## rhombohedral TaTe₂ (tantalum ditelluride) (space group R3m)
PBE+D3(BJ) results
unit-cell volume (hexagonal axes): 230.3 Å³
number of atoms in the cell: 9

## monoclinic CoNiSi₂ (space group P2₁)
PET-OMat-S (machine-learned potential) results
unit-cell volume (Z = 2): 88.69 Å³
volume per atom: 11.09 Å³

## HfZrO4 (space group Pmmn)
CHGNet 0.3.0+D3(BJ) (machine-learned potential) results
unit-cell volume (12 atoms): 134.9 Å³
volume per atom: 11.24 Å³

## GaSbO4 (space group P1)
DFT-PBEsol results
unit-cell volume: 302.6 Å³
number of atoms in the cell: 24

## orthorhombic GaSb₃SeTe₅ (space group Imm2)
CHGNet 0.3.0 (machine-learned potential) results
unit-cell volume (Z = 2): 621.2 Å³

## cubic Ag₂Se (silver selenide) (space group Pn3̄m)
DFT-PBE results
unit-cell volume (Z = 2): 186.4 Å³

## orthorhombic CaO₂Sr (space group Pnma)
rigid-ion Morse (force field) results
unit-cell volume: 254.8 Å³
number of formula units Z: 4

## NiCoSi (space group Pnma)
PET-OMat-S (machine-learned potential) results
unit-cell volume (12 atoms): 129.2 Å³

## rhombohedral AlN₂Sc (space group R3̄m)
DFT-PBE results
unit-cell volume (hexagonal axes): 119.9 Å³
number of formula units Z: 3
volume per atom: 9.989 Å³

## triclinic C₂₈H₂₀N₄O₁₀ (space group P1̄)
r2SCAN+rVV10 results
unit-cell volume (Z = 1): 572.3 Å³

## monoclinic ordered Al₁.₅In₀.₅S₃ (space group Cm)
DFT-r2SCAN results
unit-cell volume: 512.8 Å³
number of atoms in the cell: 20

## tetragonal CoCuTi (space group I4mm)
DFT-PBEsol results
unit-cell volume (6 atoms): 74.03 Å³

## Sr2CrO4 (space group Fmmm)
DFT-r2SCAN results
remark: not the ground state
unit-cell volume: 364.5 Å³
number of atoms in the cell: 28
volume per atom: 13.02 Å³

## cubic Li₃Sb (lithium antimonide) (space group Pm3̄m)
PET-OMat-S (machine-learned potential) results
unit-cell volume (4 atoms): 73.34 Å³
volume per atom: 18.34 Å³

## orthorhombic CrNbV (space group Imma)
DFT-r2SCAN results
unit-cell volume (12 atoms): 173.3 Å³

## monoclinic NbO₈Sc₂Ta (space group P2)
DFT-PBEsol results
unit-cell volume: 138.8 Å³
number of formula units Z: 1

## CaWO4 (space group I41/a)
vdW-DF-cx results
unit-cell volume (Z = 4): 308.9 Å³

## CuPt-ordered AsIn₂P
PET-OMAD-S+D3(BJ) (machine-learned potential) results
unit-cell volume (hexagonal axes): 312.0 Å³
number of formula units Z: 3
volume per atom: 26.00 Å³

## orthorhombic Ge₃NiPt₂Ti₂Zr (space group Imm2)
DFT-PBEsol results
unit-cell volume: 306.9 Å³
number of formula units Z: 2

## orthorhombic RbTe₃V (space group C222₁)
MACE-MPA-0 (machine-learned potential) results
remark: doubtful: it relaxed to a cell whose proportions differ from the given one's by over 8%
unit-cell volume: 697.0 Å³
number of atoms in the cell: 20

## monoclinic AlCrH₂O₄ (space group Pm)
r2SCAN+U results
unit-cell volume: 59.44 Å³
number of formula units Z: 1
volume per atom: 7.430 Å³

## trigonal Ga₂InSb₃ (space group P3m1)
DFT (LDA) results
unit-cell volume (Z = 1): 178.7 Å³

## tetragonal CoFe₂NiPt₂ (space group P4mm)
EAM (force field) results
unit-cell volume (6 atoms): 73.09 Å³
volume per atom: 12.18 Å³

## orthorhombic Ga₃RuY₃ (space group Cmcm)
DFT-r2SCAN results
unit-cell volume: 594.4 Å³
number of atoms in the cell: 28
volume per atom: 21.23 Å³

## monoclinic AsSbSnZn (space group Cc)
PET-MAD-S 1.6 (machine-learned potential) results
unit-cell volume (Z = 4): 451.3 Å³

## triclinic C₂F₆O₃ (space group P1̄)
PET-OMat-S+D3(BJ) (machine-learned potential) results
unit-cell volume (22 atoms): 288.9 Å³

## tetragonal CoFe₈ (space group I4/mmm)
DFT-PBEsol results
unit-cell volume (Z = 2): 196.9 Å³

## GaAl5N6 (space group P3m1)
PET-OMat-S+D3(BJ) (machine-learned potential) results
unit-cell volume: 127.0 Å³
number of formula units Z: 1

## hexagonal HfIr₂Sn₂Ti (space group P6̄)
DFT-r2SCAN results
unit-cell volume: 328.7 Å³
number of formula units Z: 3
volume per atom: 18.26 Å³

## Mg2In3As3 (space group P4mm)
DFT-PBEsol results
unit-cell volume (8 atoms): 173.1 Å³

## FeGa6CrO12 (space group C2/c)
r2SCAN+U results
unit-cell volume: 836.0 Å³
number of atoms in the cell: 80

## Mn6ZnGaN2 (space group Fm-3m)
DFT-r2SCAN results
unit-cell volume: 486.8 Å³
number of formula units Z: 4
volume per atom: 12.17 Å³